Calculated properties

Q: What does r²SCAN give for Co5Ni (space group P-62m)?
A: The shear modulus G is 88 GPa and the modulus of elasticity in tension is 234 GPa.

Q: What does r²SCAN give for tetragonal La₅Ru₂Pt (space group No. 140)?
A: The mean atoms-in-molecules (AIM) charge on La is 1.05 e, the mean atoms-in-molecules (AIM) charge on Ru is -1.61 e and the mean atoms-in-molecules (AIM) charge on Pt is -2.05 e.

Task: estimate the r²SCAN result for orthorhombic Y₂CuZn₃ (space group No. 25).
Answer: ρλ along the worst axis 15.0 ×10⁻¹⁶ Ω m²

Task: estimate the r²SCAN+rVV10 with HSE06 band edges result for cubic MgAl₂O₄(100)/cubic InP(100), lattice match 2.
Answer: barrier height for holes going from MgAl₂O₄ to InP -3.11 eV and barrier height for electrons going from InP to MgAl₂O₄ 2.78 eV

Task: estimate the r²SCAN+rVV10 shifted to the HSE06 gap result for rhombohedral scandium(III) telluride (space group No. 148).
Answer: static refractive index n(0) 3.32, ion-clamped dielectric constant 11.0, n at 589 nm 3.92, long-wavelength birefringence 0.005, birefringence Δn at 589 nm 1.031 and photon energy at which the direct absorption coefficient reaches 1 μm⁻¹ 1.13 eV

Task: estimate the r²SCAN+rVV10 result for non-crystalline 36.7Al₂O₃·56.1SiO₂·7.2K₂O (remark: a learned potential made the glass).
Answer: harmonic vibrational heat capacity per unit mass at 500 K 0.972 kJ/(kg K) and harmonic vibrational heat capacity per unit mass at 600 K 1.03 kJ/(kg K)

Q: What does r²SCAN+U+rVV10 give for rhombohedral Cs₂LiMoCl₆ (space group No. 166)?
A: The energy separation to the next valence band of the same spin is 0.00 eV.

Q: What does r²SCAN give for orthorhombic Dy₃BiO₇ (space group No. 63) (remark: 4f levels left out)?
A: The computed Eg is 1.8 eV.